DFT results

Q: What does DFT-LDA give for ZrFeP (space group Pnma)?
A: The E_form is -1.27 eV/atom.

Q: What does WC give for PSc5Se4 (space group I4/m) (remark: doubtful: it includes the strain energy of another functional's geometry)?
A: The E_form is -1.70 eV/atom.

Task: estimate the r²SCAN+D3(BJ)-ATM result for AgCdCsO2 (space group C2/m) (remark: doubtful: it includes the strain energy of another functional's geometry).
Answer: E_form -0.84 eV/atom

Task: estimate the r²SCAN+rVV10 result for silver antimony disulfide (space group Pma2) (remark: doubtful: it includes the strain energy of another functional's geometry).
Answer: E_form -0.26 eV/atom
In the lab, AgSbS2 (phase not stated) shows a formation enthalpy of -103 kJ/mol (298 K, EMF).

Q: What does vdW-DF-cx give for Pb5SnS5Te (space group P3m1) (remark: doubtful: it includes the strain energy of another functional's geometry)?
A: The E_form is -0.52 eV/atom.

Q: What does DFT (PBEsol) give for LaAgZn2Si (space group Imm2)?
A: The E_form is -0.44 eV/atom.

Q: What does HSE06+D3(BJ) give for BiFS (space group Pnma)?
A: The E_form is -1.39 eV/atom.

Q: What does DFT (r2SCAN) give for CuInRu2Sc4 (space group R-3m)?
A: The E_form is -0.49 eV/atom.

Task: estimate the r²SCAN+U result for F4MnSn (space group P-1).
Answer: E_form -2.67 eV/atom

Q: What does DFT (r2SCAN) give for Ba4BiO12Pb3 (space group P2/m)?
A: The E_form is -1.95 eV/atom.

Task: estimate the DFT (r2SCAN) result for Pt4Rh9Ti11 (space group Cmmm).
Answer: E_form -0.84 eV/atom

Task: estimate the r²SCAN+rVV10 result for AuBr3Cs6I2 (space group C2/m).
Answer: E_form -1.62 eV/atom

Q: What does r²SCAN+rVV10 give for diantimony tritelluride (space group P-3m1)?
A: The E_form is -0.13 eV/atom.
Experiment gives Sb2Te3 (rhombohedral, R-3m) a formation enthalpy of -56.5 kJ/mol (298 K).

Task: estimate the DFT (r2SCAN) result for LiRhZn2 (space group Fm-3m).
Answer: E_form -0.42 eV/atom

Task: estimate the DFT (r2SCAN) result for HgAu2ZnGa (space group P3m1).
Answer: E_form -0.09 eV/atom

Task: estimate the B3LYP result for alpha-calcium silicon nitride.
Answer: E_form -1.30 eV/atom